r²SCAN+rVV10 gives C20H16N2O in No. 2 a CBM effective mass of 16.00 m₀.

r²SCAN with HSE06 band edges predicts that a sulfur interstitial (S_i) in orthorhombic AgGaS2 has a number of unpaired electrons in the +2 charge state of 0.00, a number of unpaired electrons in the +1 charge state of 1, a number of unpaired electrons in the 0 charge state of 0.00 and a number of unpaired electrons in the -2 charge state of 0.00.

DFT-HSE06 predicts that L12 Pt3In has an electronic density of states near the Fermi level (within about 0.4 eV) of 0.554 states/eV per atom and a Γ-point frequency of the computational cell's topmost phonon branch of 188.6 1/cm.

r²SCAN+rVV10 predicts that the tetragonal SnO(001)/cubic Si(100) interface, coincidence cell 2 has a minimum atom–atom distance between film and substrate of 2.60 Å and a potential step due to the interface dipole of -0.663 eV.